[r2SCAN+rVV10 with HSE06 band edges] anti-La2O3-type Mg3Sb2, substitutional oxygen impurity at the antimony site, in the growth that favours it most: formation energy with Fermi level in mid gap = 1.57 eV
[r2SCAN with HSE06 band edges] CsSm(CO3)2 (#15), substitutional zirconium impurity at the samarium site, in the growth that favours it most: formation energy with Fermi level in mid gap = 0.68 eV
[r2SCAN with HSE06 band edges] Ca4NiO6 (R-3c), Cl on O's site, in equilibrium with the phases into which the crystal would decompose (remark: further charges may be stable): formation energy with Fermi level in mid gap = 2.28 eV
[r2SCAN with HSE06 band edges] Ta3N5 (Cmcm), Ru on Ta's site, site 8f at 0 0.13 0.56, in equilibrium with the phases into which the crystal would decompose: formation energy with Fermi level in mid gap = 4.33 eV
[r2SCAN with HSE06 band edges] Na2PtSe2 (#36), interstitial hydrogen atom, in the growth that favours it most: formation energy with Fermi level in mid gap = 1.70 eV
[r2SCAN with HSE06 band edges] YPS4 (#142), substitutional chlorine impurity at the sulfur site, site 32g at 0.09 0.11 0.0, in the growth that favours it most (remark: further charges may be stable): formation energy with Fermi level in mid gap = 1.13 eV
[r2SCAN with HSE06 band edges] MgSi2B12 (#62), interstitial hydrogen atom, in the growth that favours it most: formation energy with Fermi level in mid gap = 1.82 eV
[r2SCAN with HSE06 band edges] Hg2Ge2AsP3 (#5), phosphorus-on-arsenic antisite defect, in the growth that favours it most (remark: Its formation energy is below zero at every Fermi level, so either the crystal takes up this defect in bulk, or a competing phase that would limit it isn't listed): formation energy with Fermi level in mid gap = -0.11 eV
[r2SCAN with HSE06 band edges] antifluorite Mg2Sn (#225), substitutional holmium impurity at the magnesium site, in the growth that favours it most: formation energy with Fermi level in mid gap = 0.80 eV
[r2SCAN with HSE06 band edges] ZnWO4 (P2/c), Li on Zn's site, in the growth that favours it most: formation energy with Fermi level in mid gap = 0.39 eV
[r2SCAN with HSE06 band edges] stannite Cu2CdSnSe4, cadmium vacancy, in the growth that favours it most (remark: further charges may be stable): formation energy with Fermi level in mid gap = 1.24 eV
[r2SCAN with HSE06 band edges] BaSrZn2O2Se2 (#156), substitutional aluminum impurity at the zinc site, site 1c at 2/3 1/3 0.77, in the growth that favours it most: formation energy with Fermi level in mid gap = 2.02 eV
[r2SCAN+rVV10 with HSE06 band edges] CsLiHgS2 (#67), mercury vacancy, in the growth that favours it most: formation energy with Fermi level in mid gap = 0.41 eV
[r2SCAN with HSE06 band edges] 4H-SiC (#186), substitutional beryllium impurity at the carbon site, site 2a at 0 0 0.19, in the growth that favours it most (remark: further charges may be stable): formation energy with Fermi level in mid gap = 5.36 eV
[r2SCAN with HSE06 band edges] anorthite (CaAl2Si2O8) (#2), substitutional phosphorus impurity at the silicon site, site 2i at 0.48 0.75 0.95, in the growth that favours it most: formation energy with Fermi level in mid gap = -0.18 eV
[r2SCAN+rVV10 with HSE06 band edges] β-TeO2, oxygen interstitial, in the growth that favours it most (remark: further charges may be stable): formation energy with Fermi level in mid gap = 1.62 eV